Simulation summary

| Crystal | Symmetry | Method | Remark | Net moment [μB/formula unit] |
|---|---|---|---|---|
| ilmenite-type LiAsO₃ | R3̄, No. 148 | r2SCAN+U | - | 0.00 |
| MgP₄O₆Cl₁₀ | P1̄, No. 2 | r2SCAN+rVV10 | - | 0.00 |
| NbMoO₅ | Amm2, No. 38 | DFT-PBE | another spin order may be lower | 0.61 |
| FeIr₂Mg₃ | P4/mmm, No. 123 | DFT-PBEsol | not the ground state | 2.86 |
| MnPtAl | P6₃/mmc, No. 194 | DFT-r2SCAN | - | 4.00 |
| NiIn4C2 | Pm | DFT-r2SCAN | - | 0.00 |
| CsVS₂ | C2/c, No. 15 | DFT-PBEsol | - | 0.42 |
| Y₂BiAs | I4₁/amd, No. 141 | DFT-r2SCAN | - | 0.00 |
| CuF₂ | I4₁/amd, No. 141 | r2SCAN+D4 | - | 0.00 |
| TlCuCdSe₂ | I4̄m2, No. 119 | DFT-r2SCAN | - | 0.00 |
| Rb₂LiCrI₆ | P3̄m1, No. 164 | DFT-HSE06 | other calculations of this phase find no net moment | 3.0 |
| RbAg₂U₂S₆ | P1̄, No. 2 | r2SCAN+rVV10 | - | 0.00 |
| MoMn₂Ga | Fm3̄m, No. 225 | DFT-HSE06 | doubtful | 5.79 |
| LiCuO₂ | C2/m, No. 12 | DFT-r2SCAN | - | 0.00 |
| fluorite-type BaBr₂ | - | r2SCAN+rVV10 | - | 0.00 |
| Be3P2 | P-3m1 | DFT-r2SCAN | - | 0.00 |
| LiTi₁₃Al₂₆ | Pmmm, No. 47 | DFT-r2SCAN | - | 1.18 |
| Rh5Ge3 | Pbam | DFT-r2SCAN | - | 0.00 |
| SrH₄P₂O₆ | P1̄, No. 2 | HSE06+D3 | - | 0.00 |
| CuFeCl₃I | P1, No. 1 | DFT-r2SCAN | not the ground state | 5.00 |
| Ba₄InTe₅ | I4, No. 79 | r2SCAN+rVV10 | - | 0.00 |
| Hf4Mn3Ir | Pmmm | DFT-r2SCAN | - | 6.54 |
| Rh₂NbSn | I4/mmm, No. 139 | DFT-r2SCAN | - | 0.6 |
| RbMnSe₂ | C2/c, No. 15 | DFT-PBEsol | - | 0.00 |